{"formula": "SnGeSSe", "sg": "Pmc21", "case": "+2% biaxial strain in the (001) plane", "xc": "rev-vdW-DF2", "electron effective mass m* [m_e]": 0.28}
{"formula": "NaMgI3", "sg": "C2/c", "xc": "r2SCAN", "calculated density [g/cm³]": 3.58, "energy above the convex hull of competing phases [meV atom⁻¹]": 41, "cohesion energy [eV per atom]": 2.60}
{"formula": "LiMgRhAl", "sg": "F-43m, #216", "xc": "r2SCAN", "phonon-limited resistivity at room temperature along the most conductive direction (r2SCAN) [micro-ohm cm]": 6.98, "resistivity anisotropy ρ_max/ρ_min (r2SCAN)": 1, "phonon-limited resistivity at 77 K from the Ziman formula (r2SCAN) [micro-ohm cm]": 0.96, "r2SCAN phonon-limited TCR at room temperature [% per K]": 0.38, "Drude momentum relaxation time at room temperature calculated with r²SCAN [fs]": 14.3, "intraband plasma energy at the r2SCAN level [eV]": 6.99}
{"formula": "Lu2CuPS2", "sg": "R3m", "xc": "r2SCAN", "calculated density [g/cm³]": 7.05, "energy above the convex hull of competing phases [meV atom⁻¹]": 86, "cohesion energy [eV per atom]": 5.27}
{"formula": "Rb2NaFeF6", "sg": "Fm-3m, #225", "xc": "r²SCAN+U", "calculated density [g/cm³]": 4.01, "energy above the convex hull of competing phases [meV atom⁻¹]": -49}
{"formula": "TbFeSi", "sg": "P4/nmm, #129", "xc": "PBE", "ΔHf [eV per atom]": -0.63}
{"formula": "Pb3ScCl9", "sg": "R-3, #148", "xc": "r2SCAN", "net spin moment [μ_B/atom]": 0.00}
{"formula": "Sr2FeRuO4", "sg": "I4/mmm", "xc": "r2SCAN", "ΔHf [eV per atom]": -2.05}
{"formula": "CoF3", "sg": "R-3c, #167", "xc": "PBE", "a-axis lattice constant [Å]": 5.075, "cell length c [Å]": 13.17, "calculated density [g/cm³]": 3.931, "avg. NN distance rNN [Å]": 1.912, "minimum nearest-neighbour distance for Co [Å]": 1.912, "observed": "a = 5.035, c = 13.22 Å (VF3 type), density 3.88 g/cm³ (hexagonal)"}
{"formula": "Hg3AsS4Cl", "sg": "P6_3mc, #186", "xc": "r2SCAN", "ΔHf [eV per atom]": -0.33}
{"formula": "K3Pt2Tl3", "sg": "P-62m, #189", "xc": "r²SCAN+rVV10", "calculated density [g/cm³]": 7.56, "energy above the convex hull of competing phases [meV atom⁻¹]": 80, "cohesion energy [eV per atom]": 2.89, "density of states at the Fermi level [per eV per atom]": 0.31}
{"formula": "RaVHO2", "sg": "P4/mmm, #123", "case": "u: 7.5, double counting: following, kelvin: 600", "xc": "PBEsol+DMFT at 600 K with U = 7.5 eV, paramagnetic", "DMFT spectral gap in the paramagnetic state [eV]": 0.3, "largest persistent on-site moment along one axis in the paramagnetic DMFT solution [μ_B]": 2.0, "maximum root-mean-square z component of the instantaneous local moment in DMFT [μ_B]": 2.19}